Computed values

We ran r2SCAN with the coupling to phonons on orthorhombic Ti₂CaN₃ in Immm, no. 71 and found that its Sommerfeld constant γ from r2SCAN is 7.67 mJ/(mol K²).

We ran r2SCAN with the coupling to phonons on trigonal Nb₂TiCN₂ in P-3m1, no. 164 and found that its Sommerfeld constant γ from r2SCAN is 15.03 mJ/(mol K²).

When Rh3H8 in I4/mmm is calculated with r2SCAN with the coupling to phonons, the Sommerfeld constant γ from r2SCAN is 4.49 mJ/(mol K²).

When inverse perovskite InTi₃C is calculated with r2SCAN with the coupling to phonons, the Sommerfeld constant γ from r2SCAN is 9.39 mJ/(mol K²).

We ran r2SCAN with the coupling to phonons on tetragonal Hg₂Pt₄Si in P4/mmm, no. 123 and found that its Sommerfeld constant γ from r2SCAN is 5.47 mJ/(mol K²).

When rhombohedral ZrHCl in R-3m, no. 166 is calculated with r2SCAN with the coupling to phonons, the Sommerfeld constant γ from r2SCAN is 3.28 mJ/(mol K²).

We ran r2SCAN with the coupling to phonons on TaNb2Ge in P42/mmc and found that its Sommerfeld constant γ from r2SCAN is 24.16 mJ/(mol K²).

When rhombohedral BiPb₃ScTh₃ in R3m, no. 160 is calculated with r2SCAN with the coupling to phonons, the Sommerfeld constant γ from r2SCAN is 4.63 mJ/(mol K²).

We ran r2SCAN with the coupling to phonons on cubic W₂KO₆ in Fm-3m, no. 225 and found that its Sommerfeld constant γ from r2SCAN is 3.99 mJ/(mol K²).

When Ba2Sr2Sn3Si in Imm2 is calculated with r2SCAN with the coupling to phonons, the Sommerfeld constant γ from r2SCAN is 6.18 mJ/(mol K²).

When hexagonal InPdSc in P-62m, no. 189 is calculated with r2SCAN with the coupling to phonons, the Sommerfeld constant γ from r2SCAN is 6.32 mJ/(mol K²).

We ran r2SCAN with the coupling to phonons on cubic ZnCu₂Ti in Fm-3m, no. 225 and found that its Sommerfeld constant γ from r2SCAN is 4.53 mJ/(mol K²).

We ran r2SCAN with the coupling to phonons on rhombohedral AlZn₈ in R-3m, no. 166 and found that its Sommerfeld constant γ from r2SCAN is 6.61 mJ/(mol K²).

When tetragonal Pb₄KS₅ in I4/m, no. 87 is calculated with r2SCAN with the coupling to phonons, the Sommerfeld constant γ from r2SCAN is 18.62 mJ/(mol K²).

We ran r2SCAN with the coupling to phonons on tetragonal Nb₄KO₆ in P4/mmm, no. 123 and found that its Sommerfeld constant γ from r2SCAN is 10.93 mJ/(mol K²).

When tetragonal PtNa₂H₂ in I4/mmm, no. 139 is calculated with r2SCAN with the coupling to phonons, the Sommerfeld constant γ from r2SCAN is 0.63 mJ/(mol K²).

We ran r2SCAN with the coupling to phonons on trigonal Ta₂LiS₄ in P-3m1, no. 164 and found that its Sommerfeld constant γ from r2SCAN is 9.01 mJ/(mol K²).

When trigonal In₃Ni₂ in P-3m1, no. 164 is calculated with r2SCAN with the coupling to phonons, the Sommerfeld constant γ from r2SCAN is 4.31 mJ/(mol K²).

We ran r2SCAN with the coupling to phonons on rock-salt SnP in Fm-3m, no. 225 and found that its Sommerfeld constant γ from r2SCAN is 2.24 mJ/(mol K²).

When cubic Al₂CuPt in Fm-3m, no. 225 is calculated with r2SCAN with the coupling to phonons, the Sommerfeld constant γ from r2SCAN is 2.73 mJ/(mol K²).

We ran r2SCAN with the coupling to phonons on Nb2CSe2 in P-3m1 and found that its Sommerfeld constant γ from r2SCAN is 3.07 mJ/(mol K²).

We ran r2SCAN with the coupling to phonons on cubic CuPtMg₂ in Fm-3m, no. 225 and found that its Sommerfeld constant γ from r2SCAN is 3.71 mJ/(mol K²).

When cubic InRhRuTi in F-43m, no. 216 is calculated with r2SCAN with the coupling to phonons, the Sommerfeld constant γ from r2SCAN is 1.15 mJ/(mol K²).

When tetragonal AlGa₂Nb in I4/mmm, no. 139 is calculated with r2SCAN with the coupling to phonons, the Sommerfeld constant γ from r2SCAN is 1.44 mJ/(mol K²).